DFT results

Formula  Space group  Theory  Shear modulus of elasticity [GPa]  Young's modulus of elasticity [GPa]  Poisson ratio (ν)  Theoretical density [g cm⁻³]  Bulk modulus under hydrostatic loading [GPa]  Universal anisotropic index
C₁₇H₁₃FO₂  P1̄  r2SCAN+rVV10  4.7  12.6  0.34  1.47  12.5  4.8